{"formula": "SrYZn2", "sg": "P4/mmm", "xc": "r²SCAN", "color coordinate L*": 78, "CIELAB a*": -1, "colour coordinate b*": 0.00, "C* (CIELAB color)": 1}
{"formula": "Ag2CuCoO4", "sg": "P2/m", "xc": "r²SCAN", "formation energy per atom [eV per atom]": -0.8}